{"formula": "Pb₆Bi₃Nb₅Se₁₉ (lead bismuth niobium selenide)", "sg": "Amm2", "xc": "r2SCAN+rVV10", "unit-cell volume [Å³]": 1655, "number of formula units Z": 2, "volume per atom [Å³]": 25.08}
{"formula": "TaNbGe (tantalum niobium germanide)", "sg": "P3m1", "xc": "GGA-PBE", "unit-cell volume [Å³]": 55.32, "number of formula units Z": 1}
{"formula": "strontium gallium tantalate", "sg": "I4/m", "xc": "r2SCAN meta-GGA", "unit-cell volume [Å³]": 245.2, "number of atoms in the cell": 20, "volume per atom [Å³]": 12.26}
{"formula": "Sr2MgZn", "sg": "P4/mmm", "xc": "SCAN", "unit-cell volume (4 atoms) [Å³]": 129.7, "volume per atom [Å³]": 32.42}